DFT results

Q: What does MACE-MPA-0 (machine-learned potential) give for MgZn4S3Se2 in R3m?
A: The unit-cell volume (hexagonal axes, 30 atoms) is 666.4 Å³.